{"formula": "ordered Hf1.5Zr0.5N", "sg": "No. 12", "xc": "anisotropic Eliashberg theory in r2SCAN", "anisotropic Eliashberg Tc (r2SCAN) [K]": 3.0}